Formula, Symmetry, System, Method, Longest distance from O to its first shell of neighbours [Å], Mean transverse strain [%]
Li2SnO3, Cmmm, +1.2% uniaxial strain along [100], HSE06 hybrid DFT, 2.137, -0.355